DFT results

| Compound | Symmetry | Functional | Remark | Result |
|---|---|---|---|---|
| Ba<sub>2</sub>Cu<sub>2</sub>Te<sub>2</sub>S | C2/m | r2SCAN+rVV10 | - | energy above hull 31 meV/atom; cohesive energy 4.28 eV/atom; density 6.01 g/cm³; formation energy with spin-orbit coupling -1.303 eV/atom |
| Tl<sub>2</sub>SeBr<sub>4</sub>Cl<sub>2</sub> | I4/mmm | r2SCAN+rVV10 | - | energy above hull 2 meV/atom; cohesive energy 2.44 eV/atom; density 5.62 g/cm³; formation energy with spin-orbit coupling -0.619 eV/atom |
| MgCoF6 | R-3 | r2SCAN+U | - | energy above hull 0.0 meV/atom; density 3.66 g/cm³ |
| Yb2AmNbO6 | Pc | r2SCAN | One compound that might be among its lowest competing phases, Yb5Am11O24 (structure by analogy, space group P1, with 40 atoms in its primitive cell), went uncalculated, so the energy above the hull may be too low | energy above hull 21 meV/atom |
| SrNi<sub>2</sub>O<sub>4</sub> | P2<sub>1</sub>/m | r2SCAN+U | - | energy above hull 57 meV/atom; density 5.31 g/cm³ |
| Fr2NaAlP2 | Ibam | r2SCAN+rVV10 | - | energy above hull 0.0 meV/atom; density 5.19 g/cm³; formation energy with spin-orbit coupling -0.684 eV/atom |
| Na3Si3N5 | P-1 | r2SCAN | - | energy above hull 55 meV/atom; cohesive energy 4.70 eV/atom; density 2.84 g/cm³ |
| GdBi<sub>3</sub>V<sub>4</sub>O<sub>16</sub> | C222 | r2SCAN | - | energy above hull 2 meV/atom; cohesive energy 5.52 eV/atom; density 6.07 g/cm³; formation energy with spin-orbit coupling -2.326 eV/atom |